DFT results

r2SCAN run on Hg₂MoTe₂O₈ (space group C2/c) finished: unit cell volume = 1009 Å³, number of atoms in the cell = 52
vdW-DF2 run on ordered Mg₀.₅Zn₀.₂₅Cd₀.₂₅O (space group C2/m) finished: volume of the conventional unit cell (16 atoms) = 180.5 Å³, volume per atom = 11.28 Å³
PBE run on Si₆C₅Ge (space group P31m) finished: cell volume V = 143.3 Å³, number of formula units Z = 1
vdW-DF-cx run on HfGeTe₄ (space group Cmc2₁) finished: cell volume (24 atoms) = 683.5 Å³
r2SCAN run on Sc2YGaN4 (space group Pmmm) finished: volume of the unit cell (Z = 1) = 94.57 Å³
r2SCAN run on Tl2SeO4 (space group P212121) finished: unit cell volume (28 atoms) = 531.4 Å³
r2SCAN+U run on Cs3Ag2PuCl9 (space group P-3m1) finished: volume of the conventional unit cell (Z = 1) = 460.8 Å³, volume per atom = 30.72 Å³
PBEsol run on zincblende Sn₀.₅Si₀.₅ finished: unit-cell volume (8 atoms) = 215.7 Å³
r2SCAN run on HfTiNbC₃ (space group I4mm) finished: conventional cell volume (12 atoms) = 136.0 Å³
rev-vdW-DF2 run on 3R beta-CuCNS finished: cell volume (hexagonal axes) = 206.2 Å³, number of atoms in the cell = 12
LDA run on ordered CdS₀.₅Te₀.₅ (space group P3m1) finished: unit cell volume (4 atoms) = 113.5 Å³
r2SCAN run on Li₄MgPd₆Ag₄Si₁₆ (space group F4̄3m) finished: volume of the conventional unit cell (Z = 4) = 1939 Å³, volume per atom = 15.64 Å³